We ran r2SCAN meta-GGA on MnNaSb [P4/nmm, no. 129] and found that its lattice vibrational free energy at 50 K is 24 meV atom⁻¹, its lattice vibrational free energy at 100 K is 19 meV atom⁻¹, its lattice vibrational free energy at 200 K is -5 meV atom⁻¹, its lattice vibrational free energy at 298 K is -39 meV atom⁻¹, its lattice vibrational free energy at 600 K is -190 meV atom⁻¹ and its lattice vibrational free energy at 1000 K is -449 meV atom⁻¹.

We ran Tersoff (force field) on Ge [P43212] and found that its bulk modulus B is 33 GPa. Experimentally, it has a bulk modulus of 76 GPa (Ge-III, st12, pressure derivative fixed at 5, compression).